Simulation summary

## B2Ir3Sc (space group P6/mmm)
DFT-r2SCAN results
remark: the magnetic order is undecided
net moment: 0.00 μB/formula unit

## BeCuLiO4Si (space group I-4)
r²SCAN+rVV10 results
net moment: 0.00 μB/formula unit

## Br7GaLa6 (space group Fm-3m)
r²SCAN+U results
net moment: 0.00 μB/formula unit

## Ti53CdC27N27 (space group P1)
DFT-r2SCAN results
net moment: 0.00 μB/formula unit

## InNiSe8V4 (space group F-43m)
DFT (LDA) results
remark: another spin order may be lower
net moment: 4.99 μB/formula unit

## HgNa2Se4Si (space group I-42m)
r²SCAN+rVV10 results
net moment: 0.00 μB/formula unit

## Pb2MoO4 (space group P-4)
DFT-r2SCAN results
net moment: 0.00 μB/formula unit

## Hf2LaN3 (space group P63/mmc)
DFT-r2SCAN results
net moment: 0.00 μB/formula unit